Formula	Space group	Functional	Result
orthorhombic YZrB$_{4}$	No. 71	SevenNet-0 (machine-learned potential)	conventional cell volume (Z = 2) 133.0 Å³
cubic Pd$_{3}$Te	No. 225	r2SCAN	conventional cell volume 269.1 Å³; number of atoms in the cell 16; volume per atom 16.82 Å³